We ran r2SCAN meta-GGA on B1 Ba3 N3 (space group No. 123) and found that its volume of the unit cell (Z = 1) is 147.7 Å³.
When ScInSb2Te6 (space group R3m) is calculated with SCAN+rVV10, the volume of the unit cell (hexagonal axes, Z = 3) is 954.3 Å³.
We ran PET-OMAD-S (machine-learned potential) on Ge1 V3 (space group No. 63) and found that its volume of the unit cell (Z = 4) is 209.4 Å³.
When Ir6 Rh1 Ti1 (space group No. 225) is calculated with r2SCAN meta-GGA, the volume of the unit cell (32 atoms) is 453.4 Å³.
We ran DFT-LDA on Mo3 Nb1 S8 (space group No. 187) and found that its volume of the unit cell (12 atoms) is 206.2 Å³ and its volume per atom is 17.19 Å³.
We ran DFT-LDA on Ti2GeC (space group R3m) and found that its volume of the unit cell (hexagonal axes) is 152.9 Å³, its number of atoms in the cell is 12 and its volume per atom is 12.74 Å³.
When K2 Na2 Np1 O4 (space group No. 12) is calculated with r2SCAN+U, the volume of the unit cell is 319.1 Å³ and the number of atoms in the cell is 18.
When Ag3 Dy3 Ge1 Si2 (space group No. 189) is calculated with MACE-MPA-0 (machine-learned potential), the volume of the unit cell is 183.4 Å³ and the number of atoms in the cell is 9.
When Lu1 Sb1 Y1 (space group No. 129) is calculated with DFT (PBEsol), the volume of the unit cell is 157.6 Å³, the number of formula units Z is 2 and the volume per atom is 26.27 Å³.
When ZnBeO2 (space group Pca21) is calculated with r2SCAN meta-GGA, the volume of the unit cell is 288.6 Å³, the number of formula units Z is 8 and the volume per atom is 9.020 Å³.
When S4 Sn1 Ti1 (space group No. 74) is calculated with MACE-MPA-0+D3(BJ) (machine-learned potential), the volume of the unit cell is 506.3 Å³, the number of formula units Z is 4 and the volume per atom is 21.10 Å³.
When Ca1 Mn1 N2 (space group No. 166) is calculated with DFT (PBE), the volume of the unit cell (hexagonal axes, 12 atoms) is 130.3 Å³.